Calculated properties

1. AsSeCl in #156: PET-OMAD-S+D3(BJ) (machine-learned potential) unit cell volume (Z = 1) 66.95 Å³, volume per atom 22.32 Å³
2. LiAlSe2 in I-42d: GGA-PBEsol unit cell volume 366.9 Å³, number of atoms in the cell 16
3. Pt3P in #82: GGA-PBE unit cell volume 500.6 Å³, number of formula units Z 8, volume per atom 15.64 Å³
4. Li2HgSiSe4 in #40: GGA-PBEsol unit cell volume (Z = 4) 764.5 Å³
5. BaY3InSi2 in #26: GGA-PBEsol unit cell volume 1893 Å³, number of formula units Z 10
6. GaAl2As3 in #71: DFT-LDA unit cell volume 215.8 Å³, number of atoms in the cell 12
7. Ca3CdO4 in #47: vdW-DF2 unit cell volume 116.6 Å³, number of formula units Z 1
8. Pt2GeSi in #26: PET-OMAD-S (machine-learned potential) unit cell volume 124.1 Å³, number of formula units Z 2